DFT results

1. Ag₂InGaO₄ (silver indium gallium oxide) in P3̄m1: r²SCANh total spin moment 0.00 μB per formula unit
2. iron pyrite (FeS₂): DFT-LDA total spin moment 0.00 μB per formula unit
3. W₄Re₂B₃ (tungsten rhenium boride) in I4/mcm: r2SCAN meta-GGA total spin moment 0.00 μB per formula unit
4. ZnBe₄Te₅ (zinc beryllium telluride) in P2₁: r²SCAN+rVV10 total spin moment 0.00 μB per formula unit
5. Zr₂AsTe₂ in R3̄m: r²SCAN+rVV10 total spin moment 0.00 μB per formula unit
6. B1 cesium fluoride: r2SCAN meta-GGA total spin moment 0.00 μB per formula unit
7. MnNbBr6 in R-3: r²SCAN+U+rVV10 (remark: the magnetic order is undecided) total spin moment 0.00 μB per formula unit
8. ZnLu₃As₃Te in I4̄3m: r2SCAN meta-GGA total spin moment 0.00 μB per formula unit
9. Co-Ru-Pd compound Co₃RuPd₂ in P4mm: r2SCAN meta-GGA total spin moment 8.19 μB per formula unit
10. Co-In compound Co₃In₂ in P3̄m1: TM (remark: another spin order may be lower) total spin moment 4.21 μB per formula unit
11. La₂PtGe (lanthanum platinum germanide) in P2₁/m: r2SCAN meta-GGA total spin moment 0.00 μB per formula unit
12. Ti₅AlSb₂ (titanium aluminum antimonide) in I4/mcm: r2SCAN meta-GGA total spin moment 0.00 μB per formula unit
13. YSbF₈ in P2/m: DFT (PBE) total spin moment 0.00 μB per formula unit
14. NbCr₂C₂ (niobium chromium carbide) in Cmcm: r2SCAN meta-GGA total spin moment 0.00 μB per formula unit
15. Sr₂O₂Cl₂ in C2/m: r²SCAN+rVV10 total spin moment 0.00 μB per formula unit
16. Mn5Fe5Ga2 in C2/m: r2SCAN meta-GGA total spin moment 22.35 μB per formula unit
17. Ti-W-Ni compound TiW₂Ni in P4/mmm: r2SCAN meta-GGA total spin moment 0.00 μB per formula unit
18. RaSr₃Ti₄O₁₂ (radium strontium titanium oxide) in I4mm: r²SCAN+rVV10 total spin moment 0.00 μB per formula unit
19. Hg₇Sb₂OF₁₄ in P1: r2SCAN meta-GGA total spin moment 0.00 μB per formula unit
20. Co-Cu-Al compound Co₂CuAl₂ in I4/mmm: DFT (PBE) (remark: another spin order may be lower) total spin moment 2.47 μB per formula unit
21. chalcopyrite manganese germanium diarsenide: vdW-DF3-opt2 (remark: in its own antiferromagnetic order) total spin moment 0.00 μB per formula unit
22. NaSbF₆ (sodium hexafluoroantimonate(V)) in Fm3̄m: r2SCAN meta-GGA total spin moment 0.00 μB per formula unit
23. NiCdTi2O6 in R3: WC (remark: another spin order may be lower) total spin moment 2.0 μB per formula unit
24. NiCa₂O₃Br in P4/nmm: optB86b-vdW total spin moment 0.92 μB per formula unit
25. Ba-Be compound BaBe₁₃ in Fm3̄c: r2SCAN meta-GGA total spin moment 0.00 μB per formula unit
26. Mn-Co-Ni-Pb compound MnCoNiPb in F4̄3m: DFT (PBE) (remark: another spin order may be lower) total spin moment 5.24 μB per formula unit
27. ZrPdAuSi₂ (zirconium palladium gold silicide) in I4̄m2: DFT (PBE) total spin moment 0.00 μB per formula unit
28. Cd8Zn3RuTe12 in P1: r2SCAN meta-GGA total spin moment 0.00 μB per formula unit
29. La₃AlB (lanthanum aluminum boride) in Pm3̄m: r2SCAN meta-GGA total spin moment 0.00 μB per formula unit
30. PtInSi₂ (platinum indium silicide) in P2/m: r2SCAN meta-GGA total spin moment 0.00 μB per formula unit
31. Y-Co-Sn compound Y₃Co₆Sn₅ in Immm: r2SCAN meta-GGA total spin moment 0.00 μB per formula unit
32. In₅As₃Se₃ in Cm: r²SCANh total spin moment 0.00 μB per formula unit